We ran GGA-PBE on CoPS (Pmn21) and found that its magnetic moment per formula unit is 0.00 μB.